Calculated properties

## RbTlZnF6 in P312
r²SCAN shifted to the HSE06 gap results
threshold energy for direct absorption of 1 per micrometer: 5.68 eV
theoretical E_onset − Eg: 0.52 eV
threshold energy for direct absorption of 10 per micrometer: 6.73 eV
absorption coefficient at 589 nm from direct transitions: 0.00 per μm
photovoltaic efficiency limit of a 0.5 μm film from direct optical transitions: 0.0 %

## KNbTeO6 in Ima2
r²SCAN shifted to the HSE06 gap results
threshold energy for direct absorption of 1 per micrometer: 4.60 eV
theoretical E_onset − Eg: 0.45 eV
threshold energy for direct absorption of 10 per micrometer: 5.02 eV
absorption coefficient at 589 nm from direct transitions: 0.00 per μm
photovoltaic efficiency limit of a 0.5 μm film from direct optical transitions: 0.0 %

## InGaCrF6 in C2
r²SCAN+U shifted to the HSE06 gap results
threshold energy for direct absorption of 1 per micrometer: 3.78 eV
theoretical E_onset − Eg: 0.08 eV
threshold energy for direct absorption of 10 per micrometer: 5.73 eV
absorption coefficient at 589 nm from direct transitions: 0.00 per μm
photovoltaic efficiency limit of a 0.5 μm film from direct optical transitions: 0.3 %

## TlAlBr4 in P2/c
r²SCAN+rVV10 shifted to the HSE06 gap results
threshold energy for direct absorption of 1 per micrometer: 5.18 eV
theoretical E_onset − Eg: 0.22 eV
threshold energy for direct absorption of 10 per micrometer: 5.46 eV
absorption coefficient at 589 nm from direct transitions: 0.00 per μm
photovoltaic efficiency limit of a 0.5 μm film from direct optical transitions: 0.0 %

## RbKSiOSeS in P-1
r²SCAN+rVV10 shifted to the HSE06 gap results
threshold energy for direct absorption of 1 per micrometer: 4.39 eV
theoretical E_onset − Eg: 0.31 eV
threshold energy for direct absorption of 10 per micrometer: 4.97 eV
absorption coefficient at 589 nm from direct transitions: 0.00 per μm
photovoltaic efficiency limit of a 0.5 μm film from direct optical transitions: 0.0 %

## CaBiF5 in C2/c
r²SCAN shifted to the HSE06 gap results
threshold energy for direct absorption of 1 per micrometer: 5.24 eV
theoretical E_onset − Eg: 0.00 eV
threshold energy for direct absorption of 10 per micrometer: 5.44 eV
absorption coefficient at 589 nm from direct transitions: 0.00 per μm
photovoltaic efficiency limit of a 0.5 μm film from direct optical transitions: 0.0 %

## Na3Co2SbO6 in C2/m
r²SCAN+U shifted to the HSE06 gap results
threshold energy for direct absorption of 1 per micrometer: 3.97 eV
theoretical E_onset − Eg: 0.98 eV
threshold energy for direct absorption of 10 per micrometer: 5.17 eV
absorption coefficient at 589 nm from direct transitions: 0.00 per μm
photovoltaic efficiency limit of a 0.5 μm film from direct optical transitions: 0.5 %

## K2Cr3Cl2F6 in P2_1/c
r²SCAN+U shifted to the HSE06 gap results
threshold energy for direct absorption of 1 per micrometer: 4.41 eV
theoretical E_onset − Eg: 0.39 eV
threshold energy for direct absorption of 10 per micrometer: 5.95 eV
absorption coefficient at 589 nm from direct transitions: 0.00 per μm
photovoltaic efficiency limit of a 0.5 μm film from direct optical transitions: 0.0 %

## FrNiNbO2F4 in C2
r²SCAN+U shifted to the HSE06 gap results
threshold energy for direct absorption of 1 per micrometer: 4.85 eV
theoretical E_onset − Eg: 0.28 eV
threshold energy for direct absorption of 10 per micrometer: 5.30 eV
absorption coefficient at 589 nm from direct transitions: 0.00 per μm
photovoltaic efficiency limit of a 0.5 μm film from direct optical transitions: 0.0 %

## C7H7BF3KO in Pca2_1
r²SCAN+rVV10 shifted to the HSE06 gap results
threshold energy for direct absorption of 1 per micrometer: 5.00 eV
theoretical E_onset − Eg: 0.01 eV
threshold energy for direct absorption of 10 per micrometer: 5.10 eV
absorption coefficient at 589 nm from direct transitions: 0.00 per μm
photovoltaic efficiency limit of a 0.5 μm film from direct optical transitions: 0.0 %

## ZnMn2F6 in Pnnm
r²SCAN+U shifted to the HSE06 gap results
threshold energy for direct absorption of 1 per micrometer: 5.66 eV
theoretical E_onset − Eg: 0.87 eV
threshold energy for direct absorption of 10 per micrometer: 7.14 eV
absorption coefficient at 589 nm from direct transitions: 0.00 per μm
photovoltaic efficiency limit of a 0.5 μm film from direct optical transitions: 0.0 %

## RbAsIF3 in P-1
r²SCAN shifted to the HSE06 gap results
threshold energy for direct absorption of 1 per micrometer: 4.42 eV
theoretical E_onset − Eg: 0.01 eV
threshold energy for direct absorption of 10 per micrometer: 4.61 eV
absorption coefficient at 589 nm from direct transitions: 0.00 per μm
photovoltaic efficiency limit of a 0.5 μm film from direct optical transitions: 0.0 %

## Pb3MgCl8 in R-3m
r²SCAN shifted to the HSE06 gap + SOC results
threshold energy for direct absorption of 1 per micrometer: 3.85 eV
theoretical E_onset − Eg: 0.15 eV
threshold energy for direct absorption of 10 per micrometer: 4.18 eV
absorption coefficient at 589 nm from direct transitions: 0.00 per μm
photovoltaic efficiency limit of a 0.5 μm film from direct optical transitions: 0.1 %

## Er2UO6 in Immm
r²SCAN shifted to the HSE06 gap results
remark: 4f levels left out
threshold energy for direct absorption of 1 per micrometer: 3.78 eV
theoretical E_onset − Eg: 0.75 eV
threshold energy for direct absorption of 10 per micrometer: 4.03 eV
absorption coefficient at 589 nm from direct transitions: 0.00 per μm
photovoltaic efficiency limit of a 0.5 μm film from direct optical transitions: 0.9 %

## ordered RbI0.8Br0.2 in Immm
r²SCAN shifted to the HSE06 gap + SOC results
threshold energy for direct absorption of 1 per micrometer: 4.67 eV
theoretical E_onset − Eg: 0.05 eV
threshold energy for direct absorption of 10 per micrometer: 5.65 eV
absorption coefficient at 589 nm from direct transitions: 0.00 per μm
photovoltaic efficiency limit of a 0.5 μm film from direct optical transitions: 0.0 %

## RaSeF in C2/m
r²SCAN+rVV10 shifted to the HSE06 gap results
threshold energy for direct absorption of 1 per micrometer: 2.97 eV
theoretical E_onset − Eg: 0.21 eV
threshold energy for direct absorption of 10 per micrometer: 3.50 eV
absorption coefficient at 589 nm from direct transitions: 0.00 per μm
photovoltaic efficiency limit of a 0.5 μm film from direct optical transitions: 4.4 %